Simulation summary

Within r2SCAN, a Mg–Y defect pair (MgTi–YTi) in anatase titanium(IV) oxide (I4$_{1}$/amd, No. 141) (remark: the host may rearrange around Mg_Ti–Y_Ti(+1); a lower state of Mg_Ti–Y_Ti(+1) may be missing; the host may rearrange around Mg_Ti–Y_Ti(0)) is found to have a (+/0) level relative to the valence band maximum of 0.14 eV.
Within r2SCAN, tetragonal NiPd$_{3}$Zn$_{4}$ (I4/mmm, No. 139) is found to have an ε$_{1}$ at 633 nm of -6.8 and an imaginary permittivity ε″ at 633 nm of 13.
monoclinic Mg$_{3}$MoN$_{4}$ (C2/m, No. 12) (600 K) was studied in r2SCAN, where its lattice thermal conductivity along the a axis equals 9.1 W/m-K, its κ$_{L}$,b equals 7.0 W/m-K and its lattice thermal conductivity κ$_{l}$ in the c direction equals 8.1 W/m-K.
Within r2SCAN, monoclinic Ba$_{2}$SnOF$_{6}$ (Cc, No. 9) is found to have an ε$_{s}$ of 10.1.